Mg3BeSTe3 (R3m) was studied in HSE06 hybrid DFT, where its volume equals 27.7 Å³ per atom.
Within r2SCAN+rVV10, Rb2ReI4Br2 (C2/m) is found to have a size of the spin moment per rhenium atom with spin-orbit interaction included of 1.91 μB.
Within r2SCAN meta-GGA, HoAgSe2 (I4_1md) is found to have an effective mass of electrons of 0.23 m0.
NiFe(PO4)2 (R3) was studied in r2SCAN+U, where its largest magnetic moment from the spin density integrated over an atomic sphere equals 4.00 μB.
Within r2SCAN+D3(BJ), vanadium ditelluride (VTe2) (P-3m1) ([1-100]–[0001] shear strain: +1.2%) (remark: doubtful: the cells may be in different spin or electronic states, so their differences needn't come from the stated change) is found to have a min. optical phonon freq. at Γ (imag. as negative) of 79.01 cm^-1.
SbTeSe (C2/m) was studied in DFT (PBEsol), where its formation energy equals -0.12 eV per atom.
Within r2SCAN+rVV10 and r2SCAN, MoTe2 (P-6m2) (remark: signs depend on the cell's orientation) is found to have a piezo coefficient d22 of 3.3 pC/N.
ZnSi3P2 (I-4m2) was studied in HSEsol, where its formation energy equals -0.20 eV per atom.
Rh12Ir3Pt (P4/mmm) was studied in r2SCAN meta-GGA, where its single-crystal elastic constant C11 equals 475 GPa, its single-crystal elastic constant C12 equals 214 GPa, its single-crystal elastic constant C13 equals 212 GPa, its single-crystal elastic constant C33 equals 473 GPa, its single-crystal elastic constant C44 equals 201 GPa and its single-crystal elastic constant C66 equals 206 GPa.
Zr3GaAl3 (C2/m) was studied in r2SCAN meta-GGA, where its imaginary part of the dielectric constant due to interband transitions at 0.5 eV equals 66, its imaginary part of the dielectric constant due to interband transitions at 0.75 eV equals 36, its imaginary part of the dielectric constant due to interband transitions at 1 eV equals 25, its imaginary part of the dielectric constant due to interband transitions at 1.25 eV equals 23, its imaginary part of the dielectric constant due to interband transitions at 1.5 eV equals 21 and its imaginary part of the dielectric constant due to interband transitions at 2 eV equals 17.
Y3ScO (Pm-3m) was studied in r2SCAN meta-GGA, where its formation energy equals -1.19 eV per atom.
RbAgBi2Br8 (P-1) was studied in r2SCAN+rVV10, where its hull distance equals 59 meV per atom, its E_coh equals 2.65 eV per atom, its crystallographic density Dx equals 5.00 g/cc and its energy of formation including the spin-orbit interaction equals -0.846 eV per atom.